Calculated properties

Calculations on La3MgIn2 (space group P-3m1) with r2SCAN yield a ρ (I ∥ a) at room temperature of 140 μΩ cm and a resistivity ρc at room temperature of 140 μΩ cm.
Calculations on hexagonal Ni3N with r2SCAN yield a ρ (I ∥ a) at room temperature of 43 μΩ cm and a resistivity ρc at room temperature of 17 μΩ cm. Experimentally, Ni3N (hexagonal, P6322) has a resistivity of 75 μΩ cm.
Calculations on PdTeI (space group P42/mmc) with PBEsol+SOC yield a ρ (I ∥ a) at room temperature of 280 μΩ cm and a resistivity ρc at room temperature of 17 μΩ cm.
Calculations on anti-CdI2-type Ti2O with r2SCAN yield a ρ (I ∥ a) at room temperature of 28 μΩ cm and a resistivity ρc at room temperature of 12 μΩ cm.
Calculations on SrAu2Al2 (space group P4/nmm) with PBEsol+SOC yield a ρ (I ∥ a) at room temperature of 24 μΩ cm and a resistivity ρc at room temperature of 72 μΩ cm.
With PBEsol+SOC, we obtain for ThPd2Ge2 (space group I4/mmm) a ρ (I ∥ a) at room temperature of 33 μΩ cm and a resistivity ρc at room temperature of 14 μΩ cm.
With PBEsol+SOC, we obtain for Zr4InSnC2 (space group P-6m2) a ρ (I ∥ a) at room temperature of 16 μΩ cm and a resistivity ρc at room temperature of 42 μΩ cm.
With r2SCAN, we obtain for NbVP (space group Pnma) a ρ (I ∥ a) at room temperature of 30 μΩ cm, a ρb(300 K) of 43 μΩ cm and a resistivity ρc at room temperature of 43 μΩ cm.
Calculations on BaSrGa2Si2 (space group P-3m1) with r2SCAN yield a ρ (I ∥ a) at room temperature of 94 μΩ cm and a resistivity ρc at room temperature of 360 μΩ cm.